When La2CoAgIn (P4/mmm) is calculated with r2SCAN, the energy above the hull (EAH) is 168 meV/atom, the cohesive energy of the solid is 3.78 eV/atom, the N(E_F) is 0.82 per eV per atom, the unenhanced Sommerfeld coefficient γ is 9.60 mJ/(mol K²) and the density ρ is 6.91 g cm⁻³.
We ran r2SCAN on La2Co2In2C (C2/m) and found that its energy above the hull (EAH) is 112 meV/atom, its cohesive energy of the solid is 4.56 eV/atom, its N(E_F) is 0.65 per eV per atom, its unenhanced Sommerfeld coefficient γ is 10.64 mJ/(mol K²) and its density ρ is 7.23 g cm⁻³.
When Y2In3Sn (Pmm2) is calculated with r2SCAN, the energy above the hull (EAH) is 142 meV/atom, the cohesive energy of the solid is 3.61 eV/atom, the N(E_F) is 0.34 per eV per atom, the unenhanced Sommerfeld coefficient γ is 4.86 mJ/(mol K²), the density ρ is 6.96 g cm⁻³ and the SOC-corrected formation energy is -0.498 eV/atom.
We ran r2SCAN on Sc6AsS4 (Cmcm) and found that its energy above the hull (EAH) is 13 meV/atom, its cohesive energy of the solid is 5.37 eV/atom, its N(E_F) is 0.63 per eV per atom, its unenhanced Sommerfeld coefficient γ is 16.2 mJ/(mol K²) and its density ρ is 3.85 g cm⁻³.